Calculated properties

Q: What does HSE06 with spin–orbit coupling give for tetragonal Ag3 O4 Sb1 [P4122, tetragonal]?
A: The intrinsic S at T = 600 K (DOS scattering model) is -877 μV/K and the intrinsic S at T = 900 K (DOS scattering model) is -586 μV/K.

Q: What does r2SCAN with spin–orbit coupling give for monoclinic Ag1 P3 Se6 [C2, monoclinic] (remark: The undoped crystal's own electrons and holes change the coefficient by 10 μV/K or more up to 10¹⁸ per cm³ at 900 K, and the second set's often at heavier doping and lower temperature too. Those values hang on the gap, and on giving electrons and holes the same relaxation time. r2SCAN usually makes a gap too narrow. HSE06 gives these bands a gap of 1.38 eV)?
A: The intrinsic S at T = 600 K (DOS scattering model) is 119 μV/K and the intrinsic S at T = 900 K (DOS scattering model) is 85 μV/K.

Task: estimate the HSE06 with spin–orbit coupling result for hexagonal Sn1 Y1 Zn1 [P63/mmc, hexagonal].
Answer: intrinsic S at T = 600 K (DOS scattering model) -12 μV/K and intrinsic S at T = 900 K (DOS scattering model) -11 μV/K

Q: What does HSE give for B1 DyAs?
A: The intrinsic S at T = 300 K (DOS scattering model) is -5 μV/K, the intrinsic S at T = 600 K (DOS scattering model) is -8 μV/K and the intrinsic S at T = 900 K (DOS scattering model) is -9 μV/K.

Task: estimate the HSE06 with spin–orbit coupling result for trigonal Ba1 Bi2 Sr2 [P-3m1, trigonal].
Answer: intrinsic S at T = 600 K (DOS scattering model) -826 μV/K and intrinsic S at T = 900 K (DOS scattering model) -541 μV/K

Task: estimate the r2SCAN with spin–orbit coupling result for tetragonal Ga4 Ge1 Sb2 Te1 [I-42m, tetragonal] (remark: The undoped crystal's own electrons and holes change the coefficient by 10 μV/K or more up to 10¹⁸ per cm³ at 600 K and up to 10¹⁹ at 900 K, and the second set's often at heavier doping and lower temperature too. Those values, of which some even have their sign reversed, hang on the gap, and on giving electrons and holes the same relaxation time. r2SCAN usually makes a gap too narrow. HSE06 gives these bands a gap of 0.74 eV).
Answer: intrinsic S at T = 300 K (DOS scattering model) -455 μV/K, intrinsic S at T = 600 K (DOS scattering model) -272 μV/K and intrinsic S at T = 900 K (DOS scattering model) -198 μV/K

Q: What does r2SCAN with spin–orbit coupling give for WMoSe4 [P-6m2] (remark: The undoped crystal's own electrons and holes change the coefficient by 10 μV/K or more up to 10¹⁸ per cm³ at 900 K, and the second set's often at heavier doping and lower temperature too. Those values hang on the gap, and on giving electrons and holes the same relaxation time. r2SCAN usually makes a gap too narrow. HSE06 gives these bands a gap of 1.27 eV)?
A: The intrinsic S at T = 600 K (DOS scattering model) is 376 μV/K and the intrinsic S at T = 900 K (DOS scattering model) is 323 μV/K.

Task: estimate the r2SCAN with spin–orbit coupling result for tetragonal Ga1 In1 Te4 Zn1 [I-4, tetragonal].
Answer: intrinsic S at T = 600 K (DOS scattering model) -152 μV/K and intrinsic S at T = 900 K (DOS scattering model) -166 μV/K

Q: What does HSE06 with spin–orbit coupling give for half-Heusler ScNiSb [F-43m]?
A: The intrinsic S at T = 300 K (DOS scattering model) is 496 μV/K, the intrinsic S at T = 600 K (DOS scattering model) is 253 μV/K and the intrinsic S at T = 900 K (DOS scattering model) is 172 μV/K.

Q: What does r2SCAN with spin–orbit coupling give for rhombohedral Bi1 Si1 Te3 [R-3, rhombohedral] (remark: The undoped crystal's own electrons and holes change the coefficient by 10 μV/K or more up to 10¹⁹ per cm³ at 600 K and up to 10¹⁹ at 900 K, and the second set's often at heavier doping and lower temperature too. Those values, of which some even have their sign reversed, hang on the gap, and on giving electrons and holes the same relaxation time. r2SCAN usually makes a gap too narrow. HSE06 gives these bands a gap of 0.39 eV)?
A: The intrinsic S at T = 300 K (DOS scattering model) is -380 μV/K, the intrinsic S at T = 600 K (DOS scattering model) is -214 μV/K and the intrinsic S at T = 900 K (DOS scattering model) is -136 μV/K.

Task: estimate the HSE06 with spin–orbit coupling result for trigonal Bi4 Pb1 Te7 [P-3m1, trigonal].
Answer: intrinsic S at T = 300 K (DOS scattering model) -90 μV/K, intrinsic S at T = 600 K (DOS scattering model) -106 μV/K and intrinsic S at T = 900 K (DOS scattering model) -97 μV/K

Task: estimate the r2SCAN with spin–orbit coupling result for monoclinic Be1 Cu1 Ga1 Se3 [Cm, monoclinic] (remark: The undoped crystal's own electrons and holes change the coefficient by 10 μV/K or more up to 10¹⁸ per cm³ at 900 K, and the second set's often at heavier doping and lower temperature too. Those values hang on the gap, and on giving electrons and holes the same relaxation time. r2SCAN usually makes a gap too narrow. HSE06 gives these bands a gap of 1.78 eV).
Answer: intrinsic S at T = 600 K (DOS scattering model) -819 μV/K and intrinsic S at T = 900 K (DOS scattering model) -540 μV/K

Task: estimate the HSE06 with spin–orbit coupling result for hexagonal Ca1 Ga2 P2 [P63/mmc, hexagonal].
Answer: intrinsic S at T = 600 K (DOS scattering model) 602 μV/K and intrinsic S at T = 900 K (DOS scattering model) 403 μV/K

Task: estimate the r2SCAN with spin–orbit coupling result for rhombohedral P3 Sn1 [R-3m, rhombohedral] (remark: The undoped crystal's own electrons and holes change the coefficient by 10 μV/K or more up to 10²¹ per cm³ at 300 K, up to 10²¹ at 600 K and up to 10²¹ at 900 K, and the second set's often at heavier doping and lower temperature too. Those values hang on the overlap, and on giving electrons and holes the same relaxation time. r2SCAN can close a real gap. HSE06 gives these bands no gap).
Answer: intrinsic S at T = 300 K (DOS scattering model) 7 μV/K, intrinsic S at T = 600 K (DOS scattering model) 12 μV/K and intrinsic S at T = 900 K (DOS scattering model) 14 μV/K

Q: What does r2SCAN with spin–orbit coupling give for rhombohedral As1 Cu1 Ge1 S1 [R3m, rhombohedral] (remark: The undoped crystal's own electrons and holes change the coefficient by 10 μV/K or more up to 10²⁰ per cm³ at 300 K, up to 10²⁰ at 600 K and up to 10²¹ at 900 K, and the second set's often at heavier doping and lower temperature too. Those values, of which some even have their sign reversed, hang on the overlap, and on giving electrons and holes the same relaxation time. r2SCAN can close a real gap. HSE06 gives these bands a gap of 0.40 eV)?
A: The intrinsic S at T = 300 K (DOS scattering model) is -88 μV/K, the intrinsic S at T = 600 K (DOS scattering model) is -92 μV/K and the intrinsic S at T = 900 K (DOS scattering model) is -90 μV/K.

Task: estimate the r2SCAN with spin–orbit coupling result for Sr4ZrN4 [P-1] (remark: The undoped crystal's own electrons and holes change the coefficient by 10 μV/K or more up to 10¹⁸ per cm³ at 900 K, and the second set's often at heavier doping and lower temperature too. Those values hang on the gap, and on giving electrons and holes the same relaxation time. r2SCAN usually makes a gap too narrow. HSE06 gives these bands a gap of 1.76 eV).
Answer: intrinsic S at T = 900 K (DOS scattering model) -708 μV/K

Task: estimate the r2SCAN with spin–orbit coupling result for tetragonal Cd5 O1 S4 [I-4m2, tetragonal] (remark: The undoped crystal's own electrons and holes change the coefficient by 10 μV/K or more up to 10¹⁸ per cm³ at 900 K, and the second set's often at heavier doping and lower temperature too. Those values hang on the gap, and on giving electrons and holes the same relaxation time. r2SCAN usually makes a gap too narrow).
Answer: intrinsic S at T = 900 K (DOS scattering model) -595 μV/K

Task: estimate the r2SCAN with spin–orbit coupling result for rhombohedral ordered GeTe0.875Se0.125 [R3m, rhombohedral] (remark: The undoped crystal's own electrons and holes change the coefficient by 10 μV/K or more up to 10¹⁸ per cm³ at 600 K and up to 10¹⁹ at 900 K, and the second set's often at heavier doping and lower temperature too. Those values hang on the gap, and on giving electrons and holes the same relaxation time. r2SCAN usually makes a gap too narrow. HSE06 gives these bands a gap of 0.52 eV).
Answer: intrinsic S at T = 300 K (DOS scattering model) -472 μV/K, intrinsic S at T = 600 K (DOS scattering model) -196 μV/K and intrinsic S at T = 900 K (DOS scattering model) -80 μV/K

Task: estimate the r2SCAN with spin–orbit coupling result for SrMg5Sb4 [P-3m1] (remark: The undoped crystal's own electrons and holes change the coefficient by 10 μV/K or more up to 10¹⁸ per cm³ at 600 K and up to 10¹⁹ at 900 K, and the second set's often at heavier doping and lower temperature too. Those values hang on the gap, and on giving electrons and holes the same relaxation time. r2SCAN usually makes a gap too narrow. HSE06 gives these bands a gap of 0.71 eV).
Answer: intrinsic S at T = 600 K (DOS scattering model) 275 μV/K and intrinsic S at T = 900 K (DOS scattering model) 83 μV/K

Q: What does HSE06 with spin–orbit coupling give for Cu2BeSiSe4 [I-42m]?
A: The intrinsic S at T = 900 K (DOS scattering model) is -452 μV/K.

Q: What does r2SCAN with spin–orbit coupling give for rhombohedral In2 S5 Zn2 [R3m, rhombohedral] (remark: The undoped crystal's own electrons and holes change the coefficient by 10 μV/K or more up to 10¹⁹ per cm³ at 600 K and up to 10¹⁹ at 900 K, and the second set's often at heavier doping and lower temperature too. Those values, of which some even have their sign reversed, hang on the gap, and on giving electrons and holes the same relaxation time. r2SCAN usually makes a gap too narrow. HSE06 gives these bands a gap of 0.85 eV)?
A: The intrinsic S at T = 300 K (DOS scattering model) is -604 μV/K, the intrinsic S at T = 600 K (DOS scattering model) is -307 μV/K and the intrinsic S at T = 900 K (DOS scattering model) is -210 μV/K.

Task: estimate the r2SCAN with spin–orbit coupling result for PtF4 [Fdd2] (remark: The undoped crystal's own electrons and holes change the coefficient by 10 μV/K or more up to 10¹⁸ per cm³ at 900 K, and the second set's often at heavier doping and lower temperature too. Those values hang on the gap, and on giving electrons and holes the same relaxation time. r2SCAN usually makes a gap too narrow. HSE06 gives these bands a gap of 3.33 eV; The holes are so heavy that they may hop rather than move in bands, which the calculation assumes).
Answer: intrinsic S at T = 900 K (DOS scattering model) -516 μV/K

Q: What does r2SCAN with spin–orbit coupling give for triclinic Bi2 O5 S1 [P1, triclinic]?
A: The intrinsic S at T = 900 K (DOS scattering model) is -299 μV/K.

Task: estimate the r2SCAN with spin–orbit coupling result for CdIn2GeN4 [I-42m] (remark: The undoped crystal's own electrons and holes change the coefficient by 10 μV/K or more up to 10¹⁹ per cm³ at 600 K and up to 10²⁰ at 900 K, and the second set's often at heavier doping and lower temperature too. Those values, of which some even have their sign reversed, hang on the gap, and on giving electrons and holes the same relaxation time. r2SCAN usually makes a gap too narrow. HSE06 gives these bands a gap of 1.16 eV).
Answer: intrinsic S at T = 300 K (DOS scattering model) -697 μV/K, intrinsic S at T = 600 K (DOS scattering model) -285 μV/K and intrinsic S at T = 900 K (DOS scattering model) -162 μV/K

Task: estimate the HSE06 with spin–orbit coupling result for ZnAl2B28 [P1].
Answer: intrinsic S at T = 600 K (DOS scattering model) -343 μV/K and intrinsic S at T = 900 K (DOS scattering model) -268 μV/K

Q: What does HSE06 with spin–orbit coupling give for orthorhombic Ba1 Ca1 Te3 Zn1 [Cmcm, orthorhombic]?
A: The intrinsic S at T = 900 K (DOS scattering model) is -676 μV/K.

Task: estimate the HSE06 with spin–orbit coupling result for rhombohedral Mg1 Sb2 Te4 [R-3m, rhombohedral].
Answer: intrinsic S at T = 300 K (DOS scattering model) -529 μV/K, intrinsic S at T = 600 K (DOS scattering model) -263 μV/K and intrinsic S at T = 900 K (DOS scattering model) -152 μV/K

Task: estimate the HSE06 with spin–orbit coupling result for LaMgAuP2 [P3m1].
Answer: intrinsic S at T = 600 K (DOS scattering model) 474 μV/K and intrinsic S at T = 900 K (DOS scattering model) 332 μV/K

Q: What does r2SCAN with spin–orbit coupling give for trigonal As2 Hg1 O6 [P-31m, trigonal]?
A: The intrinsic S at T = 900 K (DOS scattering model) is -745 μV/K.

Q: What does r2SCAN with spin–orbit coupling give for tetragonal Al1 Cu1 Hg2 S4 [I-4, tetragonal] (remark: The undoped crystal's own electrons and holes change the coefficient by 10 μV/K or more up to 10¹⁹ per cm³ at 600 K and up to 10²⁰ at 900 K, and the second set's often at heavier doping and lower temperature too. Those values, of which some even have their sign reversed, hang on the gap, and on giving electrons and holes the same relaxation time. r2SCAN usually makes a gap too narrow. HSE06 gives these bands a gap of 1.33 eV)?
A: The intrinsic S at T = 300 K (DOS scattering model) is -765 μV/K, the intrinsic S at T = 600 K (DOS scattering model) is -350 μV/K and the intrinsic S at T = 900 K (DOS scattering model) is -213 μV/K.

Task: estimate the r2SCAN with spin–orbit coupling result for hexagonal As1 Pd1 Sm1 [P63mc, hexagonal] (remark: The undoped crystal's own electrons and holes change the coefficient by 10 μV/K or more up to 10²⁰ per cm³ at 300 K, up to 10²⁰ at 600 K and up to 10²¹ at 900 K, and the second set's often at heavier doping and lower temperature too. Those values, of which some even have their sign reversed, hang on the overlap, and on giving electrons and holes the same relaxation time. r2SCAN can close a real gap. In the DFT code and without spin-orbit coupling, HSE06 gives these bands no gap).
Answer: intrinsic S at T = 300 K (DOS scattering model) 94 μV/K, intrinsic S at T = 600 K (DOS scattering model) 107 μV/K and intrinsic S at T = 900 K (DOS scattering model) 91 μV/K

Q: What does HSE give for hexagonal Cu1 Ho1 Pb1 [P63mc, hexagonal]?
A: The intrinsic S at T = 300 K (DOS scattering model) is 7 μV/K, the intrinsic S at T = 600 K (DOS scattering model) is 18 μV/K and the intrinsic S at T = 900 K (DOS scattering model) is 25 μV/K.